Task: estimate the r2SCAN result for Nb7B4C4 (space group #71).
Answer: electronic density of states at the Fermi level N(EF) 0.19 per eV per atom

Task: estimate the r2SCAN result for Ga2InRh3 (space group #123).
Answer: electronic density of states at the Fermi level N(EF) 0.27 per eV per atom

Q: What does r2SCAN give for Sn8Fe7 (space group #10)?
A: The electronic density of states at the Fermi level N(EF) is 0.42 per eV per atom.

Task: estimate the r2SCAN result for Nb3Se4 (space group #176).
Answer: electronic density of states at the Fermi level N(EF) 0.46 per eV per atom